Simulation summary

r²SCAN shifted to the HSE06 gap run on Ag7Nb(SO4)6 (R-3) finished: refractive index at long wavelengths = 1.81, electronic permittivity = 3.28, refractive index at 589 nm = 1.86, birefringence at long wavelengths = 0.008, birefringence at 589 nm = 0.013, Abbe number = 18
r²SCAN+U+rVV10 shifted to the HSE06 gap run on manganese(IV) oxide (R-3m) finished: refractive index at long wavelengths = 2.48, electronic permittivity = 6.13, refractive index at 589 nm = 2.62, birefringence at long wavelengths = 0.509, birefringence at 589 nm = 0.581, Abbe number = 13 [experimental value: MnO2 (phase not stated): refractive index = 2.25 (at 589 nm)]
r²SCAN shifted to the HSE06 gap run on cotunnite-type calcium dihydride (Pnma) finished: refractive index at long wavelengths = 1.95, electronic permittivity = 3.80, refractive index at 589 nm = 2.02, birefringence at long wavelengths = 0.039, birefringence at 589 nm = 0.051, Abbe number = 20
r²SCAN+U shifted to the HSE06 gap run on TlFe3(SO4)2(OH)6 (R-3m) finished: refractive index at long wavelengths = 1.84, electronic permittivity = 3.40, refractive index at 589 nm = 1.91, birefringence at long wavelengths = 0.025, birefringence at 589 nm = 0.033, Abbe number = 14